Q: What does r2SCAN+rVV10 give for Ia-3 Y2O3(110) on R-3m CaCN2(01-12)?
A: The interface separation energy is 1.53 J/m², the shortest nearest-neighbor distance across the interface is 2.32 Å and the interfacial dipole shift is -1.00 eV.

Q: What does r2SCAN+U give for Ni$_{2}$FeF$_{7}$ (P4/mmm, No. 123)?
A: The ΔH$_{f}$ is -2.29 eV per atom.

Q: What does DFT (r2SCAN) give for Sc$_{2}$ZrRh$_{4}$Zn (R-3m, No. 166)?
A: The worst-axis resistivity scaling figure of merit ρ$_{0}$ × λ is 25.2 ×10⁻¹⁶ Ω m².

Q: What does DFT (r2SCAN) give for PuOs$_{4}$P$_{12}$ (Im-3, No. 204)?
A: The closest P–P contact distance is 2.31 Å, the Os–P nearest-neighbor distance is 2.36 Å and the Pu–P nearest-neighbor distance is 3.10 Å.

Task: estimate the hybrid DFT (HSE06) result for the (001) facet of K$_{2}$SrCu(NO$_{2}$)$_{6}$ (Fmmm, No. 69) (terminated by 2 O, with SrCuN$_{4}$O$_{4}$ beneath, from the bulk band edges).
Answer: surface IP 6.56 eV

Q: What does DFT (r2SCAN) give for InAlBSb$_{3}$ (Cm, No. 8)?
A: The ΔH$_{f}$ is 0.07 eV per atom.

Task: estimate the r2SCAN+rVV10 result for the 119Sn nuclear gamma resonance (NGR) spectrum of Sn$_{2}$PTe (R-3m, No. 166).
Answer: Sn Mössbauer isomer shift with respect to CaSnO$_{3}$ or SnO$_{2}$ 2.91 mm/s, quadrupole splitting ΔE$_{Q}$ of Sn -0.12 mm/s, principal EFG component V$_{zz}$ at the Sn site 1.48 ×10²¹ V/m² and η of the EFG at Sn 0.00

Task: estimate the r2SCAN+U result for Cr$_{2}$VMoO$_{6}$ (R3, No. 146).
Answer: average second-order on-site IFC of Cr atoms 317 N/m, average second-order on-site IFC of V atoms 299 N/m, average second-order on-site IFC of Mo atoms 367 N/m and average second-order on-site IFC of O atoms 223 N/m

Task: estimate the r2SCAN+rVV10 result for BaSrCuZn (R3m, No. 160).
Answer: color coordinate L* 86, a* value 0.00, CIE b* 5 and metric chroma C*$_{ab}$ 5

Task: estimate the DFT (r2SCAN) result for InNbO4 (P2/c).
Answer: ω$_{max}$(Γ) of the simulation cell 807.1 cm⁻¹

Task: estimate the DFT-PBEsol result for the (001) surface of TaMoN (P4/nmm).
Answer: E$_{vac}$ − E$_{F}$ 2.74 eV

Task: estimate the DFT (r2SCAN) result for ordered Hf$_{0.25}$Ti$_{0.75}$N (Pm-3m, No. 221) (T = 600 K).
Answer: Λ$_{median}$ of heat-carrying phonons 63 nm, median phonon group velocity (heat-carrying modes) 3.9 km s⁻¹ and median lifetime of heat-carrying phonons 18 ps

Q: What does DFT (r2SCAN) give for Na$_{6}$HfO$_{5}$ (I4mm, No. 107)?
A: The calculated smallest direct gap is 3.13 eV and the calculated fundamental gap including spin–orbit effects is 3.13 eV.

Task: estimate the DFT (r2SCAN) result for the (100) facet of Mn$_{2}$CoGe (I-4m2, No. 119).
Answer: γ$_{surf}$ 1.79 J/m²

Task: estimate the DFT (r2SCAN) result for RhIr (P4/mmm, No. 123).
Answer: average atomic basin volume of rhodium from Bader analysis 13.0 Å^3 and average atomic basin volume of iridium from Bader analysis 14.9 Å^3

Q: What does DFT (r2SCAN) give for CeOS (P4/nmm)?
A: The hole effective mass m$_{h}$* in the (001) plane is 0.48 m0 and the c-axis hole effective mass is 0.73 m0.

Task: estimate the r2SCAN+U result for rocksalt NiO.
Answer: one-dimensional rms displacement of Ni atoms at 0 K 0.037 Å and one-dimensional rms displacement of O atoms at 0 K 0.052 Å

Task: estimate the DFT (r2SCAN) result for NiRu$_{3}$As$_{8}$ (P2/m, No. 10).
Answer: unscreened Drude plasma energy 2.44 eV, minimum unscreened plasma energy over polarizations 1.63 eV, lowest plasmon energy ħω_pl 21.45 eV, opaque-surface solar absorptance α$_{sol}$ 55 %, fraction of daylight transmitted by a 10-nm-thick film 24 % and width of the hyperbolic region 0.00 eV

Task: estimate the DFT (r2SCAN) result for ZrTi$_{2}$Co (P4/mmm, No. 123).
Answer: bulk modulus B$_{0}$ 119 GPa

Task: estimate the DFT (r2SCAN) result for Y$_{2}$Mg$_{3}$In$_{3}$ (Pmmm, No. 47).
Answer: interband ε$_{2}$ at 3 eV 11 and interband ε$_{2}$ at 5 eV 6.9

Task: estimate the r2SCAN+rVV10 result for GdSI (Pmmn, No. 59).
Answer: valence band DOS mass 1.9 m0, 300 K effective density of valence-band states N$_{V}$ 6.5e+19 cm^-3 and energy offset ΔE to the next same-spin valence band 0.00 eV

Q: What does r2SCAN+U give for Y$_{2}$CuGe$_{2}$O$_{8}$ (Cm, No. 8)?
A: The largest sphere-integrated spin magnetisation is 0.68 μB and the energy of the lowest competing magnetic order relative to the lowest altermagnetic order is -0.2 meV per magnetic atom.

Task: estimate the PBEsol+D3(BJ) result for SrSbO$_{3}$ (C2/m, No. 12).
Answer: average volume per atom 14.0 Å³ per atom

Q: What does r2SCAN+rVV10 with HSE06 band edges give for the PrN(100) (Fm-3m)/BiOF(001) (P4/nmm) interface (remark: 4f levels left out)?
A: The VBO (PrN relative to BiOF) is 3.27 eV.

Q: What does r2SCAN with HSE06 band edges give for the V$_{\mathrm{Se}}$ defect in Ag$_{2}$CuPSe$_{4}$ (I-4, No. 82) (optimal growth conditions for forming the defect) (remark: further charges may be stable)?
A: The formation energy for E$_{F}$ in the middle of the band gap is 1.21 eV.

Q: What does DFT (r2SCAN) give for Ti$_{10}$MnSb$_{5}$ (I422, No. 97)?
A: The titanium 3d occupation number per atom is 3.0, the occupied Ti 3d band centre relative to E$_{F}$ is -1.44 eV, the manganese 3d occupation number per atom is 5.7, the occupied Mn 3d band centre relative to E$_{F}$ is -2.61 eV, the antimony 5s occupation number per atom is 1.5 and the occupied Sb 5s band centre relative to E$_{F}$ is -10.49 eV.

Task: estimate the DFT (r2SCAN) result for the (010) facet of KCu$_{2}$VS$_{4}$ (Ama2, No. 40) (S-terminated, with K beneath).
Answer: isotropic surface stress f (tensile positive) 0.2 N/m

Q: What does DFT (r2SCAN) give for ZnBeSi$_{2}$N$_{4}$ (I-4, No. 82)?
A: The most intense Raman peak is 625 cm⁻¹, the % of total integrated Raman intensity in the dominant peak is 66, the Raman scattering efficiency of the most intense mode is 87 ×10⁻⁹ per cm per sr, the total Raman scattering efficiency is 130 ×10⁻⁹ per cm per sr and the mean ε$_{∞}$ is 4.61.

Q: What does r2SCAN+rVV10 give for K2CeYSe4 (P2/m)?
A: The ΔH$_{f}$ is -2.04 eV per atom.

Q: What does r2SCAN+rVV10 give for the (11-20) facet of BiSe$_{2}$ (P-3m1, No. 164)?
A: The γ$_{surf}$ is 0.23 J/m².

Task: estimate the DFT (r2SCAN) result for HfCoZn$_{3}$ (P2$_{1}$/m, No. 11).
Answer: bulk modulus B$_{0}$ 121 GPa

Task: estimate the r2SCAN+rVV10 result for Ba$_{2}$PdBr$_{6}$ (P2$_{1}$/c, No. 14).
Answer: conduction-band density-of-states effective mass 14 m0, N$_{c}$ at 300 K 1.3e+21 cm^-3, energy separation to the next conduction band 0.00 eV, hole effective mass m$_{h}$* 6.4 m0, valence band DOS mass 4.9 m0 and 300 K effective density of valence-band states N$_{V}$ 2.7e+20 cm^-3